First-principles data

DFT-r2SCAN run on AuZn6Ga12 in No. 148 finished: real relative permittivity (n² − k²) at 633 nm = -33, absorptive part ε2 of the complex permittivity for 633 nm light = 34